Computed values

PBEsol gives zircon-type ScPO4 a unit-cell volume (24 atoms) of 250.9 Å³. r²SCAN predicts that Y2Cu2In (space group Cmmm, no. 65) has a unit-cell volume of 213.5 Å³ and a number of formula units Z of 2. GFN1-xTB (tight binding) gives Al4As3Sb (space group P-4m2, no. 115) a unit-cell volume of 180.4 Å³, a number of atoms in the cell of 8 and a volume per atom of 22.55 Å³. r²SCAN predicts that SrScZrN3 (space group Pmmn) has a unit-cell volume (Z = 4) of 322.6 Å³. HSE06 predicts that Ge2Si3 (space group C2/c, no. 15) has a unit-cell volume of 421.0 Å³ and a number of formula units Z of 4. r²SCAN gives Sc2RhCu (space group Fm-3m, no. 225) a unit-cell volume of 268.4 Å³ and a number of atoms in the cell of 16. r²SCAN predicts that BaSc2IrGe (space group P4/nmm, no. 129) has a unit-cell volume of 274.3 Å³, a number of formula units Z of 2 and a volume per atom of 27.43 Å³. HSE06+D3 predicts that Ba2SmInSe5 (space group Cmc21, no. 36) has a unit-cell volume of 1034 Å³ and a number of formula units Z of 4. PBE predicts that SiSn (space group Amm2) has a unit-cell volume (16 atoms) of 446.9 Å³. PBE predicts that MnAgAl2 (space group P4/mmm, no. 123) has a unit-cell volume of 59.38 Å³ and a number of formula units Z of 1. PBE+D3(BJ) predicts that TaWS4 (space group P-3m1, no. 164) has a unit-cell volume of 217.3 Å³ and a number of formula units Z of 2. PET-OMAD-S (machine-learned potential) predicts that SrY2Se4 (space group P2/m) has a unit-cell volume (Z = 1) of 204.7 Å³ and a volume per atom of 29.24 Å³.